Calculated properties

Crystal, Symmetry, Functional, Result
CuSnO2, P4mm, PBE+D3(BJ), unit-cell volume (4 atoms) 60.46 Å³
K2SnS2, P2_1/c, r2SCAN+rVV10, cell volume V 621.8 Å³; number of formula units Z 4; volume per atom 31.09 Å³
Cu2HgSnSe2Te2, Fmm2, r2SCAN, cell volume V 878.3 Å³; number of atoms in the cell 32
Y4CoGa12, Im-3m, r2SCAN, cell volume V (34 atoms) 617.4 Å³
LiNO3, R-3c, HSE06, cell volume (hexagonal axes) 291.6 Å³; number of formula units Z 6
α-Sr3(PO4)2, -, RPBE, cell volume (hexagonal axes) 541.7 Å³; number of formula units Z 3
Sc2Ag3Au, P4mm, r2SCAN, volume of the conventional unit cell (6 atoms) 110.9 Å³
Ge4Se3S, P-1, r2SCAN+rVV10, volume of the conventional unit cell 368.5 Å³; number of formula units Z 2; volume per atom 23.03 Å³
GaAlNAs, P3m1, PBE, unit cell volume (4 atoms) 66.34 Å³; volume per atom 16.59 Å³
Sb4SeTe5, C2/m, LDA, unit cell volume 600.4 Å³; number of formula units Z 2
Ag3Cu3GaSb, R3m, PET-OMat-S (machine-learned potential), volume of the conventional unit cell (hexagonal axes) 401.3 Å³; number of formula units Z 3
PSeO, I4/mmm, MACE-MPA-0 (machine-learned potential), unit cell volume (Z = 4) 191.2 Å³
ordered In0.75Al0.25P0.75As0.25, P3m1, GFN1-xTB (tight binding), unit-cell volume (8 atoms) 202.7 Å³
ScAlAs2, P4/mmm, SevenNet-l3i5 (machine-learned potential), volume of the conventional unit cell 79.77 Å³; number of atoms in the cell 4
BaTa3Zn5, P-3m1, r2SCAN, unit cell volume 1544 Å³; number of formula units Z 8
HfAuIn, F-43m, PBEsol, unit cell volume 259.8 Å³; number of atoms in the cell 12
CsSrIrH6, F-43m, LDA, volume of the unit cell (36 atoms) 512.6 Å³; volume per atom 14.24 Å³
ordered Hf0.25Zr0.5Ti0.25O2, Pmm2, SevenNet-l3i5 (machine-learned potential), unit cell volume 134.8 Å³; number of atoms in the cell 12
LiZnH3, P2_1/m, r2SCAN+rVV10, unit cell volume (10 atoms) 98.00 Å³; volume per atom 9.800 Å³
CuAg7P4, P-43m, PET-MAD-S 1.6 (machine-learned potential), unit-cell volume 215.6 Å³; number of formula units Z 1
CsSbSTe, R3m, PBEsol0+SOC, volume of the unit cell (hexagonal axes) 391.7 Å³; number of formula units Z 3; volume per atom 32.64 Å³
Cs4TlICl4, I4/m, PBEsol, unit cell volume (20 atoms) 830.5 Å³; volume per atom 41.53 Å³
LiAu4, I4/m, r2SCAN, unit-cell volume 167.5 Å³; number of atoms in the cell 10; volume per atom 16.75 Å³
isoferroplatinum (Pt3Fe), -, PW91, unit cell volume 60.12 Å³; number of formula units Z 1